| compound | symmetry | system | method | result |
|---|---|---|---|---|
| CaYPt$_2$ | No. 123 | neutral missing calcium atom, 32-atom supercell, elemental reference states | r2SCAN meta-GGA | energy of formation 2.67 eV |
| Nb$_3$W | No. 225 | - | DFT (PBEsol) | density ρ 11.34 g/cm³; decomposition energy (negative if stable) 8 meV atom⁻¹; DOS at E$_F$ 1.07 per eV per atom |
| Nb$_6$MnMg | No. 200 | -2.4% [111] uniaxial strain | r2SCAN meta-GGA | theoretical electronic band gap 0.00 eV |
| Ba$_2$BiSb$_2$ | No. 71 | - | r²SCAN+rVV10 | E$_f$ -1.02 eV per atom |